hybrid DFT (HSE06) gives the (110) surface plane of Cu2MgSnTe4 (No. 121) (outermost layer Cu2Te2, subsurface MgSnTe2, from the bulk band edges) a VBM depth below vacuum of 5.8 eV.
r²SCAN with spin–orbit coupling predicts that electrons in AgCuZnSiTe4 (I-4) (remark: The undoped crystal's own electrons and holes change the coefficient by 10 μV/K or more up to 10¹⁸ per cm³ at 600 K and up to 10¹⁹ at 900 K, and the second set's often at heavier doping and lower temperature too. Those values hang on the gap, and on giving electrons and holes the same relaxation time. r2SCAN usually makes a gap too narrow. HSE06 gives these bands a gap of 0.79 eV) has a S (600 K, doping 1e+18 cm⁻³) of -311 μV K⁻¹, a S (600 K, doping 1e+19 cm⁻³) of -278 μV K⁻¹, a S (600 K, doping 1e+20 cm⁻³) of -123 μV K⁻¹ and a S (600 K, doping 1e+21 cm⁻³) of -56 μV K⁻¹.
PET-OMat-S (machine-learned potential) predicts that Co4NbV3 (No. 139) has a volume per atom of 12 Å^3/atom.
r²SCAN+rVV10 gives amorphous Sb37Ge24Se39 (remark: a learned potential made the glass; this method failed its lab check; its conductivities tend to be low) a harmonic (Allen-Feldman) thermal conductivity at 100 K of 0.145 W/m-K, a harmonic (Allen-Feldman) thermal conductivity at 150 K of 0.152 W/m-K, a harmonic (Allen-Feldman) thermal conductivity at 200 K of 0.155 W/m-K, a harmonic (Allen-Feldman) thermal conductivity at 250 K of 0.157 W/m-K, a harmonic (Allen-Feldman) thermal conductivity at 400 K of 0.158 W/m-K and a harmonic (Allen-Feldman) thermal conductivity at 500 K of 0.159 W/m-K.
EAM (force field) predicts that MoPt7 (P-6m2) (remark: without LO-TO splitting) has a highest-frequency Γ mode without LO–TO splitting of 185 1/cm.
r²SCAN+rVV10 gives CsCl-type NdCd(110)/orthorhombic KAs(001) a shortest film–substrate distance of 2.82 Å and an interface dipole barrier of 1.99 eV.
vdW-DF2 gives rock-salt CaSe (Fm-3m) an orientation-averaged shear modulus G of 32.1 GPa, an effective isotropic Young modulus Y of 78.2 GPa, an isotropic transverse contraction ratio of 0.218, an elastic stiffness constant C11 of 99.8 GPa, an elastic stiffness constant C12 of 19.5 GPa and an elastic stiffness constant C13 of 19.5 GPa.
r²SCAN with the gap of HSE06, with independent particles predicts that Y5Re2O12 (C2/m) has a thin-film extinction coefficient (k) at λ = 365 nm of 0.18 and a film refractive index at 365 nm of 1.64.
DFT (r2SCAN) predicts that the (0001) surface of Sr5Al9 (R-3m) (ending in half a plane of Sr over Al) has a Δz of surface Sr (positive away from the slab center) of -0.63 Å.
HSE06+D3(BJ) gives an ultrathin sheet of Bi4Sb2SeTe8 (No. 8) (thickness 1 layer) a calculated lowest direct bandgap of 1.387 eV.
DFT (r2SCAN) predicts that a dilute As solute in PtGe2 (Pnnm) (remark: it replaces Ge) has an enthalpy of solution at saturation of 0.17 eV and a ΔV of 0.1 Å³ per solute atom.
r²SCAN shifted to the HSE06 gap predicts that La10S19 (No. 86) has a n(E ⊥ c) at 589 nm of 3.01 and a refractive index along the c axis at 589 nm of 2.77.